formula, space group, functional, remark, magnetic moment [μB/formula unit]
Pt2Ni5, I4/mmm, LDA, another spin order may be lower, 3.64
monoclinic AlWGe, C2/c, r²SCAN, -, 0.00
Ca10Ge6F, I-42m, r²SCAN, -, 0.70
tetragonal ThBeF6, I-4, r²SCAN, -, 0.00
tetragonal Ta5C4, I4/mmm, r²SCAN, -, 0.00
orthorhombic GaFeZnO4, Imma, r²SCAN, -, 0.00
Cd3Mn2SeTe4, I-4m2, r²SCAN, not the ground state, 10.0
ullmannite-type IrSbSe, P213, r²SCAN, -, 0.00
NiVO(PO4), C2/c, r²SCAN, -, 4.0
TiCu3Al, P21/m, r²SCAN, -, 0.94
tetragonal TiCdLi2O4, I-4m2, r²SCAN, -, 0.00
KCoF3, P4/mmm, SCAN, -, 0.00